First-principles data

[DFT (r2SCAN)] CuRhTi (space group Pnma): cell volume per atom = 14 Å³ per atom